Simulation summary

With HSE, we obtain for Li$_{2}$PtAl (F-43m, #216) a unit-cell volume of 217.5 Å³, a number of formula units Z of 4 and a volume per atom of 13.59 Å³. With GGA-PBE, we obtain for HfNb$_{5}$N$_{6}$ (C2/m, #12) a unit-cell volume (24 atoms) of 264.1 Å³. With GGA-PBEsol, we obtain for SrH2 (Fm-3m) a unit-cell volume (12 atoms) of 194.5 Å³. Calculations on Ti$_{5}$Co$_{6}$Zn (Immm, #71) with r²SCAN yield a unit-cell volume of 311.0 Å³ and a number of formula units Z of 2. Calculations on Hf$_{3}$WCo$_{2}$Ge$_{3}$ (Amm2, #38) with HSE12s+SOC yield a unit-cell volume (Z = 2) of 291.9 Å³. With r²SCAN, we obtain for tetragonal lanthanum dicarbide a unit-cell volume of 102.6 Å³, a number of formula units Z of 2 and a volume per atom of 17.09 Å³. With GGA-PBEsol, we obtain for Ca$_{2}$PdZn$_{3}$ (R-3m, #166) a unit-cell volume (hexagonal axes) of 335.7 Å³, a number of atoms in the cell of 18 and a volume per atom of 18.65 Å³. Calculations on Nb$_{2}$Co$_{2}$InSb (P-4m2, #115) with r2SCAN+rVV10 yield a unit-cell volume of 103.2 Å³, a number of atoms in the cell of 6 and a volume per atom of 17.20 Å³. With GGA-PBE, we obtain for Sm$_{2}$Mn$_{10}$Ir (I4/mmm, #139) a unit-cell volume of 417.8 Å³ and a number of formula units Z of 2. Calculations on manganese mononitride (I4/m, #87) with r²SCAN yield a unit-cell volume (16 atoms) of 168.9 Å³. With GGA-PBEsol, we obtain for HgP$_{4}$ (P2$_{1}$/c, #14) a unit-cell volume of 208.3 Å³ and a number of formula units Z of 2. With r2SCAN+rVV10, we obtain for RbDyS$_{2}$ (R-3m, #166) a unit-cell volume (hexagonal axes, 12 atoms) of 322.0 Å³ and a volume per atom of 26.83 Å³. Calculations on Rh3Ni7 (C2/m) with r²SCAN (remark: doubtful) yield a unit-cell volume (Z = 2) of 234.4 Å³ and a volume per atom of 11.72 Å³. Calculations on AuGa3 (Fm-3m) with PBE+D3(BJ) yield a unit-cell volume (Z = 4) of 283.2 Å³ and a volume per atom of 17.70 Å³. With GGA-PBEsol, we obtain for Ba$_{4}$YSbSe$_{8}$ (Cmmm, #65) a unit-cell volume of 893.0 Å³ and a number of atoms in the cell of 28. With r²SCAN, we obtain for EuPt$_{2}$ (P6$_{3}$/mmc, #194) a unit-cell volume (12 atoms) of 233.6 Å³ and a volume per atom of 19.47 Å³. With r²SCAN, we obtain for Mo$_{2}$CrWMn$_{2}$Al$_{2}$ (P-4m2, #115) (remark: doubtful) a unit-cell volume (Z = 1) of 117.5 Å³. With HSE, we obtain for AgMn$_{14}$S$_{14}$I (I-4, #82) a unit-cell volume (60 atoms) of 1375 Å³. Calculations on BiScO$_{4}$ (P-42$_{1}$m, #113) with r2SCAN+rVV10 yield a unit-cell volume (12 atoms) of 154.0 Å³. Calculations on LuCrC$_{2}$ (Pnma, #62) with r²SCAN yield a unit-cell volume of 178.4 Å³ and a number of formula units Z of 4. With HSE, we obtain for TiNbN (P4/nmm) a unit-cell volume (Z = 2) of 75.50 Å³. With r²SCAN, we obtain for Cr$_{2}$NiIr$_{3}$ (P-62m, #189) a unit-cell volume (Z = 1) of 79.44 Å³ and a volume per atom of 13.24 Å³. Calculations on BaPb2S3 (Imm2) with r2SCAN+rVV10 yield a unit-cell volume of 344.6 Å³ and a number of atoms in the cell of 12. Calculations on Sr$_{2}$AgPd$_{3}$Al$_{4}$ (P-4m2, #115) with PET-OMAD-S (machine-learned potential) yield a unit-cell volume of 200.1 Å³, a number of formula units Z of 1 and a volume per atom of 20.01 Å³.